DFT results

Within DFT (r2SCAN), Ti₂Mn₂CoRhGe₂ [P4̄m2, tetragonal] is found to have a Co–Ge nearest-neighbor distance of 2.51 angstrom, a Mn–Ge nearest-neighbor distance of 2.51 angstrom, a Ti–Mn nearest-neighbor distance of 2.52 angstrom and a Ti–Rh nearest-neighbor distance of 2.55 angstrom.
Within r2SCAN+U, yttrium nickel manganese oxide (Y₂NiMnO₆) [P2₁/c, monoclinic] (at 300 kelvin) is found to have a median mean free path Λ of thermal energy carriers of 52 nm, a median speed of heat-carrying phonons of 3.6 km/s and a median τ of heat-carrying phonons of 11 ps.
thallium calcium iron fluoride (Tl₂CaFeF₆) [I4/mmm, tetragonal] was studied in r2SCAN+U, where its μ_Fe equals 3.46 μ_B.
Within DFT-PBE, chalcopyrite MnGeAs₂ (remark: in its own antiferromagnetic order) is found to have a net magnetic moment μ of 0.00 μB per atom.
Within hybrid DFT (HSE06), Cd4S3Se [I4/mmm] (+2% uniaxial strain along [100]) is found to have a theoretical direct gap Eg,dir of 1.606 eV, a ΔE vs. the undeformed cell of 2.352 meV atom⁻¹ and a longitudinal stress in uniaxial tension (+) or compression (−) of 1.746 GPa.
gold tin fluoride (AuSnF) [C2, monoclinic] was studied in DFT (r2SCAN), where its reflectance (λ = 450 nm) equals 46 %, its reflectance (λ = 550 nm) equals 54 %, its reflectance (λ = 633 nm) equals 53 % and its reflectance (λ = 650 nm) equals 52 %.
Mn₂Ge₃O₈ [P4₃32, cubic] (temperature: 300) was studied in r2SCAN+U (remark: without scattering by spins), where its largest principal value of the r2SCAN+U BTE lattice thermal conductivity tensor at 300 K equals 7.34 W/m-K, its orientation-averaged κph at 300 K with all elements monoisotopic (Boltzmann transport, r2SCAN with a Hubbard U correction) equals 7.38 W/m-K, its lattice thermal conductivity along the a axis at 300 K from the Boltzmann transport equation with r2SCAN+U equals 7.34 W/m-K, its lattice thermal conductivity along the b axis at 300 K (BTE, r2SCAN+U) equals 7.34 W/m-K and its c-axis lattice thermal conductivity at 300 K from the Boltzmann transport equation with r2SCAN+U equals 7.34 W/m-K.
Ni₃Rh₂ intermetallic [Immm, orthorhombic] was studied in DFT (r2SCAN), where its rhodium electric field gradient (Vzz) equals 0.76 ×10²¹ V/m² and its η of the EFG at Rh equals 0.39.
Within r2SCAN+rVV10, NaLaP₂Se₆ [P1̄, triclinic] is found to have a sodium electric field gradient (Vzz) of 0.75 ×10²¹ V/m², a η of the EFG at Na of 0.73, an absolute value of the nuclear quadrupole coupling constant of sodium of 1.88 MHz, a highest ν_NQR(Na) of 1.02 MHz, a lanthanum electric field gradient (Vzz) of 3.10 ×10²¹ V/m² and a η of the EFG at La of 0.86.
Within r2SCAN+rVV10, C₁₆H₁₁MnN₄O₃ [P1̄, triclinic] is found to have a per-atom electron population of the occupied N(2p) states of 3.2, a barycentre of the filled part of the N 2p band referenced to the valence band edge Ev of -5.24 eV, a per-atom electron population of the occupied H(1s) states of 0.6 and a barycentre of the filled part of the H 1s band referenced to the valence band edge Ev of -6.95 eV.
Within DFT (r2SCAN), K₂TiO₂(O₂) [C2/c, monoclinic] is found to have a compression modulus of 56 GPa.
Within DFT (r2SCAN), Sr₁₃La₂Cu₂Pd₂Ti₆O₃₅ [Cm, monoclinic] is found to have a mean atomic volume of 12.9 Å³/atom.